monoclinic In3AsS3 (Cm), +1.5% strain applied along the [001] axis; MACE-MPA-0+D3(BJ) (machine-learned potential); wavenumber of the lowest-lying optical phonon at the Brillouin zone centre (negative if imaginary) 34.39 cm-1
orthorhombic CaCd4 (Immm); r2SCAN meta-GGA; lightness in the CIE L*a*b* color space 84; CIELAB a* (+ red, − green) 0.00; CIE 1976 b* coordinate 2; chroma (C*ab) 2
tetragonal SrCa2MgNi (P4/mmm); r2SCAN meta-GGA; PDOS(EF) of strontium 4d orbitals per eV per atom of Sr 0.76; PDOS(EF) of calcium 3d orbitals per eV per atom of Ca 0.37; PDOS(EF) of nickel 3d orbitals per eV per atom of Ni 0.31
orthorhombic AgInSnSe4 (Imma); r2SCAN+rVV10; electron effective mass m* 0.09 m_0
rock-salt NiO; r2SCAN+U; calculated offset of the absorption edge above Eg 0.42 eV; Δn(589 nm) 0.000; n at 589 nm 2.43 [experimental value: size of the birefringence 0.003 (at 590 nm, thin layer, single antiferromagnetic domain below Néel temperature, optic axis [111], approximate), refractive index 2.37 (293 K)]
amorphous Al40Si40Ca20 oxynitride with 28% N; r2SCAN+rVV10 (remark: a learned potential made the glass; this method failed its lab check; its conductivities tend to be low); Allen-Feldman thermal conductivity at 600 K 1.25 W/mK
monoclinic RbBi5Te8 (C2/m), Te vacancy (V_Te), Wyck. 4i, x/a = 0.07, y/b = 0, z/c = 0.67; r2SCAN+rVV10 with HSE06 band edges (remark: further charges may be stable); (2+/0) charge transition level above the VBM 0.66 eV; (2+/0) charge transition level below the CBM 0.52 eV
(110) orthorhombic Ca2TiO4 surface (Pnma), terminated by 2 O, with TiO beneath; r2SCAN meta-GGA; specific surface energy 1.28 J m⁻²
orthorhombic Fe3BO6 (Pnma), temp. 300 K; r2SCAN+U; frequency at 50% cumulative lattice thermal conductivity for 100 nm grains 97 cm-1; frequency at 90% cumulative lattice thermal conductivity for 100 nm grains 236 cm-1
orthorhombic Nb12Sn3As (Pmmm); r2SCAN meta-GGA; imaginary part of the interband dielectric function at 3 eV 21; imaginary part of the interband dielectric function at 5 eV 9.4
Zr3SiSe (Cmcm), +1.6% biaxial strain in the (001) plane; r2SCAN meta-GGA; volume 21.2 Å^3/atom
CsBaSb (P63/mmc); HSE06 hybrid DFT; calculated E_gap 1.04 eV
Sr2Mg2AgAu3Zn2 (C2); MACE-MPA-0 (machine-learned potential); formation energy -0.47 eV atom⁻¹
tetragonal InAsS4 (I-4); r2SCAN+rVV10; rate of change of the band gap with pressure -69.6 meV/GPa; calculated volume deformation potential of the band gap aV 1.56 eV; calculated volume deformation potential of the minimum direct band gap 1.24 eV; bulk modulus (K) 22.4 GPa
W2Mn2Fe2GaAl (P-4m2); r2SCAN + spin-orbit coupling; orbital magnetic moment of iron with spins along c 0.093 Bohr magnetons; mL(Fe) with spins along the a direction 0.069 Bohr magnetons
Ta5Nb2W5 (C2/m); r2SCAN meta-GGA; modulus of rigidity 67.9 GPa; elastic modulus (E) 186 GPa; Poisson ratio 0.37; density 16.4 g/cm^3; bulk modulus (K) 242 GPa; elastic anisotropy (universal index) 0.18
Zn3S2Te (R3m); r2SCAN meta-GGA; wavenumber of the lowest-lying optical phonon at the Brillouin zone centre (negative if imaginary) 46.73 cm-1; directionally averaged lattice thermal conductivity κL at 300 K 10.95 W/mK; phonon thermal conductivity κph in the plane normal to c at 300 K 11.92 W/mK; c-axis phonon thermal conductivity κph at T = 300 K 9.015 W/mK; lattice thermal conductivity (κxx + κyy + κzz)/3 at 300 K with one isotope per element 11.44 W/mK
cubic SnP; DFT (PBEsol); bulk modulus K 83 GPa
tetragonal Ba3Mn2S6 (I4/mmm); r2SCAN+rVV10; magnetic moment 0.00 μB/atom
Rh4Sn3As (Pm), Pt substituting for Rh (next to 1 As, 2 Rh and 5 Sn), 1 in 16; r2SCAN meta-GGA; near-Fermi-level density of states (DOS, window half-width ≈ 0.4 eV) 0.382 states/eV per atom
layered perovskite LiLaTiO4; r2SCAN meta-GGA; mean longitudinal optical phonon energy 76 meV
cubic CaF2, substitutional O impurity at the F site next to a substitutional O impurity at the F site (O_F–O_F); HSE06 hybrid DFT (remark: the host may rearrange around O_F(+1)); binding energy ((O_F-O_F)^2+ formed from O_F^+ + O_F^+, energy released on pairing) 3.87 eV; binding energy ((O_F-O_F)^+ formed from O_F^0 + O_F^+, energy released on pairing) 3.75 eV
tetragonal BaPdAl3 (I4mm); r2SCAN meta-GGA; barium 5p occupation number per atom 5.9; occupied Ba 5p band centre relative to EF -13.14 eV; palladium 4d occupation number per atom 9.4; occupied Pd 4d band centre relative to EF -3.34 eV; aluminum 3p occupation number per atom 2.3; occupied Al 3p band centre relative to EF -2.55 eV
(101) tetragonal BaNb4O6 surface (P4/mmm), NbO2-terminated, with BaNb beneath; r2SCAN meta-GGA; E_vac − EF 2.70 eV
tetragonal ZrRhCu2 (I4/mmm); r2SCAN meta-GGA; average atomic basin volume of zirconium from Bader analysis 12.5 Å³; average atomic basin volume of rhodium from Bader analysis 18.3 Å³; average atomic basin volume of copper from Bader analysis 13.5 Å³
monoclinic Y6AsTe2Se3 (C2/m); r2SCAN+rVV10; average atomic basin volume of yttrium from Bader analysis 16.5 Å³; average atomic basin volume of arsenic from Bader analysis 33.7 Å³; average atomic basin volume of tellurium from Bader analysis 39.3 Å³; average atomic basin volume of selenium from Bader analysis 31.9 Å³
triclinic CuCoSe6 (P-1); r2SCAN meta-GGA; volume 22.1 Å^3/atom
amorphous 52.1B2O3·18.8P2O5·29.1CaO; r2SCAN+rVV10 (remark: a learned potential made the glass; this method failed its lab check; its conductivities tend to be low); Allen-Feldman thermal conductivity at 600 K 0.850 W/mK
LaVO4 (I41/a); r2SCAN meta-GGA; principal EFG component Vzz at the La site -8.12 ×10²¹ V/m²; ηQ(La) 0.00; magnitude of e²qQ/h at the La site 40.5 MHz; highest-frequency La NQR line 8.67 MHz; principal EFG component Vzz at the V site 3.54 ×10²¹ V/m²; ηQ(V) 0.00
tetragonal CrIrPt2 (P4/mmm), substitutional Ga impurity at the Pt site (Ga_Pt), 1-in-16 replacement; r2SCAN meta-GGA; lattice parameter a 3.847 Å; unit-cell parameter c 3.893 Å; mean dopant-site bond length (CN = 12) 2.717 Å; change in average atomic volume -0.088 %
rhombohedral CaMgAu4Zn2 (R-3m); r2SCAN meta-GGA; density of states at the Fermi energy including spin-orbit interaction 0.32 per eV per atom
rhombohedral MgBeZn2S4 (R3m); PET-OMat-S (machine-learned potential) (remark: without LO-TO splitting); maximum zone-center phonon frequency (no LO-TO splitting) 585 cm-1